* Al17O21N3 [P1, triclinic], Cr-for-Al substitution (CrAl): the study of a defect (r2SCAN, along one configuration coordinate) defect emission linewidth (FWHM) at room temperature 0.74 eV, Huang-Rhys factor of the defect 10.9
* alpha-As2Se3, C-for-Se substitution (CSe): the study of a defect (r2SCAN+rVV10, along one configuration coordinate) defect emission linewidth (FWHM) at room temperature 0.32 eV, Huang-Rhys factor of the defect 12.6
* CaZnOS [P63mc, hexagonal], Sb-for-S substitution (SbS): the study of a defect (r2SCAN, along one configuration coordinate) defect emission linewidth (FWHM) at room temperature 0.46 eV, Huang-Rhys factor of the defect 15.4